Simulation summary

SnHgAg₂Se₂Te₂ in #42 by DFT-PBEsol -> unit cell volume 961.2 Å³, number of formula units Z 4
Bi₂CuAgO₂Se₂ in #115 by DFT-r2SCAN -> volume of the unit cell (8 atoms) 146.1 Å³, volume per atom 18.27 Å³
YTh2Sn2S3 in I4/mmm by r2SCAN+rVV10 -> conventional cell volume (Z = 2) 380.6 Å³, volume per atom 23.79 Å³
Ag₂BeI₄ in #121 by DFT-PBEsol -> cell volume 467.2 Å³, number of atoms in the cell 14
Al₃Hg in #187 by DFT-PBEsol -> unit cell volume (Z = 1) 71.94 Å³
W3Mo2 in Fmmm by DFT-PBE -> cell volume V 321.1 Å³, number of formula units Z 4
cubic trilithium antimonide by PBE+D3(BJ) -> unit-cell volume 259.1 Å³, number of atoms in the cell 16
Sn₈BeLa₁₆Ca₇O₄₈ in #1 by DFT-HSE06 -> unit cell volume (80 atoms) 1134 Å³
TaW3Nb2 in Cmm2 by DFT-PBEsol -> unit cell volume (Z = 2) 198.3 Å³
LiBeF3 in R-3c by PBE0 -> unit cell volume (hexagonal axes) 288.6 Å³, number of atoms in the cell 30
Zn₅Si in #189 by SOGGA11 -> cell volume V 99.83 Å³, number of atoms in the cell 6
Mg2ZrTiO6 in R3 by DFT-HSE06 -> conventional cell volume (hexagonal axes) 323.0 Å³, number of formula units Z 3